Simulation summary

formula; space group; functional; result
Ac2AlRhO6 (actinium aluminum rhodium oxide); Fm-3m, no. 225; r2SCAN meta-GGA; "unit cell volume 485.2 Å³; number of atoms in the cell 40"
Ta3SiBi2; P-1, no. 2; r2SCAN meta-GGA; "unit cell volume 1087 Å³; number of formula units Z 8; volume per atom 22.65 Å³"
NbTlAlAs2; P-4m2; DFT (PBE); unit cell volume (5 atoms) 125.4 Å³
VSiC2; P3m1; DFT (PBE); "unit cell volume (8 atoms) 87.98 Å³; volume per atom 11.00 Å³"
In4NAs3; Pmm2, no. 25; PET-OMAD-S (machine-learned potential); "unit cell volume 195.7 Å³; number of atoms in the cell 8"
Sn2HgSeTe2; I4/mmm, no. 139; HSE06 hybrid DFT; "unit cell volume (12 atoms) 356.9 Å³; volume per atom 29.74 Å³"
Zr-Au-Ga-Al compound Zr2Au2GaAl; P-6m2, no. 187; r2SCAN meta-GGA; unit cell volume (6 atoms) 109.9 Å³
Ba-Cd-Pt-In compound BaCdPt2In; F222, no. 22; r2SCAN meta-GGA; unit cell volume (Z = 4) 480.6 Å³
Cs5RbBr6; P2/m; WC; "unit cell volume 444.4 Å³; number of formula units Z 1"
Cr-In compound Cr2In; I4/mmm, no. 139; HSE06 hybrid DFT; "unit cell volume 85.23 Å³; number of formula units Z 2"
Ti2FeIr2PtAl2; P-4m2, no. 115; DFT (PBEsol); "unit cell volume (Z = 1) 109.8 Å³; volume per atom 13.73 Å³"
Pr12Si5Se28; P1; r²SCAN+rVV10; unit cell volume (Z = 1) 1175 Å³